DFT results

According to SevenNet-0 (machine-learned potential), GeTiV in I4/mmm has a volume of the unit cell of 181.8 Å³, a number of atoms in the cell of 12 and a volume per atom of 15.15 Å³.

According to r²SCAN, As5Fe12 in R32 has a unit cell volume (hexagonal axes) of 663.5 Å³, a number of atoms in the cell of 51 and a volume per atom of 13.01 Å³.

At the r²SCAN level, Al3Zr5 in I4/mcm shows a cell volume V of 663.0 Å³ and a number of atoms in the cell of 32.

According to PET-MAD-S 1.6 (machine-learned potential), CoH6NaRb2 in P-3m1 has a conventional cell volume (Z = 1) of 159.9 Å³ and a volume per atom of 15.99 Å³.

According to SOGGA, AgMgRbTe2 in I-4m2 has a cell volume (10 atoms) of 303.0 Å³.

According to GGA-PBEsol, PdPt2Sb2 in R-3m has a cell volume V (hexagonal axes, Z = 3) of 292.8 Å³ and a volume per atom of 19.52 Å³.

According to r²SCAN, Mn2Co2Pd2GaAl in P-4m2 has a volume of the unit cell of 105.8 Å³ and a number of formula units Z of 1.

According to PET-OMat-S (machine-learned potential), Heusler Mn2VAl in Fm-3m has a conventional cell volume (Z = 4) of 196.7 Å³.